When AuTeBr8 (P-1) is calculated with r2SCAN+D4, the magnetic moment is 0.00 μB/formula unit.